DFT results

crystal, symmetry, theory, result
rhombohedral Pt2Te3, R-3m, r2SCAN+rVV10, energy above the ground-state hull 0.0 meV atom⁻¹; cohesive energy Ec 4.37 eV/atom; total DOS at the Fermi energy 0.26 per eV per atom; unenhanced Sommerfeld coefficient γ 3.05 mJ/(mol K²); theoretical density 10.7 g cm⁻³; energy of formation including the spin-orbit interaction -0.388 eV/atom
monoclinic AgAuSe2, C2/m, DFT-r2SCAN, energy above the ground-state hull 0.0 meV atom⁻¹; cohesive energy Ec 2.97 eV/atom; total DOS at the Fermi energy 0.14 per eV per atom; unenhanced Sommerfeld coefficient γ 1.28 mJ/(mol K²); theoretical density 8.28 g cm⁻³; energy of formation including the spin-orbit interaction -0.139 eV/atom
tetragonal Ti2FeIr, P4/mmm, DFT-r2SCAN, energy above the ground-state hull 30 meV atom⁻¹; cohesive energy Ec 5.93 eV/atom; total DOS at the Fermi energy 0.51 per eV per atom; unenhanced Sommerfeld coefficient γ 4.76 mJ/(mol K²); theoretical density 10 g cm⁻³; energy of formation including the spin-orbit interaction -0.638 eV/atom
orthorhombic Sr3Ge5, Cmcm, DFT-r2SCAN, energy above the ground-state hull 35 meV atom⁻¹; cohesive energy Ec 3.67 eV/atom; total DOS at the Fermi energy 0.41 per eV per atom; unenhanced Sommerfeld coefficient γ 7.76 mJ/(mol K²); theoretical density 5.05 g cm⁻³